At the r²SCAN level, trigonal Ge1 O4 Si1 (P3<sub>1</sub>21, trigonal) shows an ω<sub>max</sub> of 1127 cm-1, a frequency of the uppermost LO branch as q → 0 of 1127 cm-1, a ⟨ω<sub>ph</sub>⟩ of 497 cm-1, a T<sub>D</sub> derived from the average phonon frequency of 954 K, a largest phonon band gap of 262 cm-1 and a zero-point energy of 92.5 meV/atom. At the r2SCAN+rVV10 level, Mg(H2PO4)2·2H2O (P21/c) shows an ω<sub>max</sub> of 3430 cm-1, a frequency of the uppermost LO branch as q → 0 of 3430 cm-1, a ⟨ω<sub>ph</sub>⟩ of 939 cm-1, a T<sub>D</sub> derived from the average phonon frequency of 1802 K, a largest phonon band gap of 1245 cm-1 and a zero-point energy of 174.7 meV/atom. According to r²SCAN, AsTeO5 (C2/c) (remark: has imaginary modes; may be too low, without LO-TO splitting) has an ω<sub>max</sub> of 827 cm-1. At the r2SCAN+rVV10 level, triclinic copper gold fluoride (Cu<sub>2</sub>AuF<sub>8</sub>) (P-1, triclinic) (remark: may be too low, without LO-TO splitting) shows an ω<sub>max</sub> of 561 cm-1. According to r2SCAN+rVV10, monoclinic Ag1 Cu1 In2 Se2 Te2 (C2, monoclinic) (remark: may be too low, without LO-TO splitting) has an ω<sub>max</sub> of 206 cm-1. According to r²SCAN, BaSc3(BO3)4 (R32) (remark: may be too low, without LO-TO splitting) has an ω<sub>max</sub> of 1298 cm-1. At the r2SCAN+rVV10 level, molybdomenite (PbSeO<sub>3</sub>) shows an ω<sub>max</sub> of 812 cm-1, a frequency of the uppermost LO branch as q → 0 of 811 cm-1, a ⟨ω<sub>ph</sub>⟩ of 294 cm-1, a T<sub>D</sub> derived from the average phonon frequency of 564 K, a largest phonon band gap of 169 cm-1 and a zero-point energy of 54.7 meV/atom. At the r2SCAN+U level, MnCO3 (P2/c) shows an ω<sub>max</sub> of 1605 cm-1, a frequency of the uppermost LO branch as q → 0 of 1595 cm-1, a ⟨ω<sub>ph</sub>⟩ of 547 cm-1, a T<sub>D</sub> derived from the average phonon frequency of 1049 K, a largest phonon band gap of 309 cm-1 and a zero-point energy of 101.7 meV/atom. At the r2SCAN+U level, monoclinic As2 Fe1 Li1 O7 (C2, monoclinic) shows an ω<sub>max</sub> of 986 cm-1, a frequency of the uppermost LO branch as q → 0 of 986 cm-1, a ⟨ω<sub>ph</sub>⟩ of 403 cm-1, a T<sub>D</sub> derived from the average phonon frequency of 773 K, a largest phonon band gap of 191 cm-1 and a zero-point energy of 74.9 meV/atom. According to r2SCAN+rVV10, trigonal Ge1 I2 La2 (P-3m1, trigonal) has an ω<sub>max</sub> of 194 cm-1, a frequency of the uppermost LO branch as q → 0 of 194 cm-1, a ⟨ω<sub>ph</sub>⟩ of 99 cm-1, a T<sub>D</sub> derived from the average phonon frequency of 189 K, a largest phonon band gap of 0 cm-1 and a zero-point energy of 18.4 meV/atom. According to r2SCAN+rVV10, AgAlSiTe4 (I-4) has an ω<sub>max</sub> of 370 cm-1, a frequency of the uppermost LO branch as q → 0 of 369 cm-1, a ⟨ω<sub>ph</sub>⟩ of 156 cm-1, a T<sub>D</sub> derived from the average phonon frequency of 300 K, a largest phonon band gap of 104 cm-1 and a zero-point energy of 29.1 meV/atom. According to r2SCAN+rVV10, Ag2ZnSnTe2S2 (Fmm2) (remark: may be too low, without LO-TO splitting) has an ω<sub>max</sub> of 304 cm-1. According to r²SCAN, orthorhombic O3 Te1 (Pnna, orthorhombic) has an ω<sub>max</sub> of 845 cm-1, a frequency of the uppermost LO branch as q → 0 of 845 cm-1, a ⟨ω<sub>ph</sub>⟩ of 420 cm-1, a T<sub>D</sub> derived from the average phonon frequency of 806 K, a largest phonon band gap of 32 cm-1 and a zero-point energy of 78.1 meV/atom. According to r²SCAN, TbRhO3 (Pnma) has an ω<sub>max</sub> of 648 cm-1, a frequency of the uppermost LO branch as q → 0 of 648 cm-1, a ⟨ω<sub>ph</sub>⟩ of 345 cm-1, a T<sub>D</sub> derived from the average phonon frequency of 661 K, a largest phonon band gap of 0 cm-1 and a zero-point energy of 64.1 meV/atom. According to r2SCAN+rVV10, chalcopyrite ZnSnSb<sub>2</sub> (remark: may be too low, without LO-TO splitting) has an ω<sub>max</sub> of 205 cm-1. At the r²SCAN level, β-K2SO4-type Cs<sub>2</sub>SeO<sub>4</sub> shows an ω<sub>max</sub> of 892 cm-1, a frequency of the uppermost LO branch as q → 0 of 892 cm-1, a ⟨ω<sub>ph</sub>⟩ of 293 cm-1, a T<sub>D</sub> derived from the average phonon frequency of 562 K, a largest phonon band gap of 403 cm-1 and a zero-point energy of 54.5 meV/atom. At the r²SCAN level, rhombohedral indium tungsten oxide (In<sub>6</sub>WO<sub>12</sub>) (R-3, rhombohedral) shows an ω<sub>max</sub> of 821 cm-1, a ⟨ω<sub>ph</sub>⟩ of 335 cm-1, a T<sub>D</sub> derived from the average phonon frequency of 642 K, a largest phonon band gap of 110 cm-1, a zero-point energy of 62.3 meV/atom and a specific heat at constant volume at 298 K of 0.349 kJ/(kg K). At the r²SCAN level, orthorhombic barium aluminum germanide (Ba<sub>3</sub>Al<sub>2</sub>Ge<sub>2</sub>) (Immm, orthorhombic) shows an ω<sub>max</sub> of 360 cm-1, a ⟨ω<sub>ph</sub>⟩ of 131 cm-1, a T<sub>D</sub> derived from the average phonon frequency of 251 K, a largest phonon band gap of 60 cm-1, a zero-point energy of 24.3 meV/atom and a specific heat at constant volume at 298 K of 0.273 kJ/(kg K). According to r2SCAN+rVV10, orthorhombic Bi1 F1 S1 (Pnma, orthorhombic) has an ω<sub>max</sub> of 335 cm-1, a frequency of the uppermost LO branch as q → 0 of 335 cm-1, a ⟨ω<sub>ph</sub>⟩ of 176 cm-1, a T<sub>D</sub> derived from the average phonon frequency of 337 K, a largest phonon band gap of 0 cm-1 and a zero-point energy of 32.7 meV/atom. According to r2SCAN+U, monoclinic zinc nickel scandium oxide (ZnNiScO<sub>4</sub>) (C2/c, monoclinic) has an ω<sub>max</sub> of 660 cm-1, a ⟨ω<sub>ph</sub>⟩ of 362 cm-1, a T<sub>D</sub> derived from the average phonon frequency of 695 K, a largest phonon band gap of 0 cm-1, a zero-point energy of 67.3 meV/atom and a specific heat at constant volume at 298 K of 0.572 kJ/(kg K). At the r²SCAN level, Ag7RhF12 (R-3) (remark: has imaginary modes; may be too low, without LO-TO splitting) shows an ω<sub>max</sub> of 520 cm-1. At the r²SCAN level, Sr2NBr (R-3m) shows an ω<sub>max</sub> of 439 cm-1, a frequency of the uppermost LO branch as q → 0 of 439 cm-1, a ⟨ω<sub>ph</sub>⟩ of 166 cm-1, a T<sub>D</sub> derived from the average phonon frequency of 319 K, a largest phonon band gap of 36 cm-1 and a zero-point energy of 30.9 meV/atom. At the r2SCAN+U level, FeGeO<sub>3</sub> clinopyroxene (C2/c, monoclinic) shows an ω<sub>max</sub> of 866 cm-1, a frequency of the uppermost LO branch as q → 0 of 849 cm-1, a ⟨ω<sub>ph</sub>⟩ of 379 cm-1, a T<sub>D</sub> derived from the average phonon frequency of 728 K, a largest phonon band gap of 114 cm-1 and a zero-point energy of 70.5 meV/atom. According to r2SCAN+rVV10, rhombohedral chromium zirconium sulfide (CrZr<sub>3</sub>S<sub>8</sub>) (R-3m, rhombohedral) has an ω<sub>max</sub> of 336 cm-1, a ⟨ω<sub>ph</sub>⟩ of 213 cm-1, a T<sub>D</sub> derived from the average phonon frequency of 409 K, a largest phonon band gap of 0 cm-1, a zero-point energy of 39.6 meV/atom and a specific heat at constant volume at 298 K of 0.465 kJ/(kg K). According to r2SCAN+U+rVV10, monoclinic C<sub>4</sub>H<sub>9</sub>Li<sub>2</sub>MoNO<sub>9</sub> (C2/m, monoclinic) has an ω<sub>max</sub> of 3665 cm-1 and a frequency of the uppermost LO branch as q → 0 of 3664 cm-1. According to r2SCAN+rVV10, MgSrBaTe3 (Pnma) has an ω<sub>max</sub> of 273 cm-1, a ⟨ω<sub>ph</sub>⟩ of 111 cm-1, a T<sub>D</sub> derived from the average phonon frequency of 213 K, a largest phonon band gap of 80 cm-1, a zero-point energy of 20.6 meV/atom and a specific heat at constant volume at 298 K of 0.229 kJ/(kg K). At the r2SCAN+U level, tetragonal iron tantalum molybdenum oxide (FeTaMoO<sub>6</sub>) (P4<sub>2</sub>nm, tetragonal) shows an ω<sub>max</sub> of 862 cm-1, a ⟨ω<sub>ph</sub>⟩ of 360 cm-1, a T<sub>D</sub> derived from the average phonon frequency of 691 K, a largest phonon band gap of 27 cm-1, a zero-point energy of 67.0 meV/atom and a specific heat at constant volume at 298 K of 0.400 kJ/(kg K). According to r2SCAN+U, Sr2CoGe2O7 (P-421m) has an ω<sub>max</sub> of 861 cm-1, a frequency of the uppermost LO branch as q → 0 of 861 cm-1, a ⟨ω<sub>ph</sub>⟩ of 342 cm-1, a T<sub>D</sub> derived from the average phonon frequency of 656 K, a largest phonon band gap of 142 cm-1 and a zero-point energy of 63.6 meV/atom. According to r²SCAN, Cu2Ge2AsP3 (C2) has an ω<sub>max</sub> of 359 cm-1, a ⟨ω<sub>ph</sub>⟩ of 215 cm-1, a T<sub>D</sub> derived from the average phonon frequency of 413 K, a largest phonon band gap of 65 cm-1, a zero-point energy of 40.1 meV/atom and a specific heat at constant volume at 298 K of 0.408 kJ/(kg K). At the r²SCAN level, orthorhombic O4 Se1 Si1 Sm2 (Pbcm, orthorhombic) shows an ω<sub>max</sub> of 994 cm-1, a frequency of the uppermost LO branch as q → 0 of 986 cm-1, a ⟨ω<sub>ph</sub>⟩ of 365 cm-1, a T<sub>D</sub> derived from the average phonon frequency of 700 K, a largest phonon band gap of 242 cm-1 and a zero-point energy of 67.8 meV/atom. At the r2SCAN+rVV10 level, trigonal Eu-Mg-Bi compound EuMg<sub>2</sub>Bi<sub>2</sub> (P-3m1, trigonal) (remark: may be too low, without LO-TO splitting) shows an ω<sub>max</sub> of 260 cm-1. According to r²SCAN, cobaltite (CoAsS) has an ω<sub>max</sub> of 410 cm-1, a ⟨ω<sub>ph</sub>⟩ of 268 cm-1, a T<sub>D</sub> derived from the average phonon frequency of 515 K, a largest phonon band gap of 0 cm-1, a zero-point energy of 49.9 meV/atom and a specific heat at constant volume at 298 K of 0.389 kJ/(kg K).